compound & space group & theory & remark & result \\
\hline
FeTe2 & Pa-3 & DFT-r2SCAN & - & cell volume 296.4 Å³; number of formula units Z 4 \\
MnSe & P63mc & DFT-r2SCAN & not the ground state & volume of the conventional unit cell 104.0 Å³; number of atoms in the cell 4; volume per atom 25.99 Å³ \\
BaAg2As2 & I4/mmm & DFT-PBE & - & volume of the unit cell (10 atoms) 239.8 Å³ \\
Ga₂CuAuLa & P4/nmm & DFT-PBEsol & - & unit cell volume 189.1 Å³; number of formula units Z 2 \\
Fe₄ULiAs₄ & Cmmm & DFT-PBEsol & - & cell volume 295.4 Å³; number of formula units Z 2 \\
ferrous perrhenate (FeRe₂O₈) & C2/m & r2SCAN+U & - & volume of the unit cell 1238 Å³; number of atoms in the cell 66 \\
Cu₂ScSi₂ & P4/nmm & PET-OMat-S (machine-learned potential) & - & cell volume 147.6 Å³; number of atoms in the cell 10 \\
indium metal (In) & Pm3̄n & PET-OMat-S (machine-learned potential) & - & unit cell volume (8 atoms) 225.6 Å³ \\
AgGaS2 & Amm2 & SevenNet-l3i5 (machine-learned potential) & - & unit cell volume (32 atoms) 728.0 Å³; volume per atom 22.75 Å³ \\
Pd₂MgLi & Fm3̄m & DFT-r2SCAN & - & cell volume (Z = 4) 230.2 Å³ \\
SrBa & Fd3̄m & DFT-r2SCAN & - & unit-cell volume 964.2 Å³; number of atoms in the cell 16 \\
SnAu₃Ba₃ & C2/m & DFT-r2SCAN & - & conventional cell volume 910.3 Å³; number of formula units Z 4 \\